Simulation summary

At the DFT-r2SCAN level, tetragonal Fe2TmB2 in I4/mmm shows a total mag. moment w/o 4f contribution of 3.26 μB per formula unit, a magnetization μ₀M without 4f moments of 0.68 T and a percent spin polarization at the Fermi level excluding 4f moments of 31.
According to DFT-r2SCAN, Sm3Mn4Sn4 in Immm has a total mag. moment w/o 4f contribution of 0.00 μB per formula unit.